First-principles data

TbNi10Si2 (space group P4/nmm, #129) was studied in DFT (r2SCAN), where its colour CIELAB (L*) equals 82, its colour CIELAB (a*) equals -1, its colour CIELAB (b*) equals 1 and its colour CIELAB (C*) equals 1.